DFT results

At the r²SCAN level, La4Y2O9 [C2/m, monoclinic] shows a conventional cell volume of 462.6 Å³ and a number of formula units Z of 2.

According to B1WC, CdZn2Te3 [P3m1, trigonal] has a conventional cell volume of 357.0 Å³ and a number of formula units Z of 2.